First-principles data

Within r²SCAN, Sc4In2O9 in P-3c1 is found to have a shear modulus of 79.3 GPa, a Young's modulus (Y) of 208 GPa, a Poisson coefficient of 0.31, a volumetric mass density of 5.08 g/cm3, a B of 183 GPa and a universal elastic anisotropy index of 0.10.

Within r²SCAN, ZnP2S6 in #15 is found to have a shear modulus of 19.7 GPa, a Young's modulus (Y) of 48.1 GPa, a Poisson coefficient of 0.22, a volumetric mass density of 2.67 g/cm3, a B of 28.1 GPa and a universal elastic anisotropy index of 0.86.

MnBO3 in C2/c was studied in r²SCAN, where its shear modulus equals 80 GPa and its Young's modulus (Y) equals 206 GPa.

Ca2LaCuSe4 in #63 was studied in r2SCAN+rVV10, where its shear modulus equals 32.5 GPa, its Young's modulus (Y) equals 82.7 GPa, its Poisson coefficient equals 0.27, its volumetric mass density equals 5.06 g/cm3, its B equals 60.5 GPa and its universal elastic anisotropy index equals 0.39.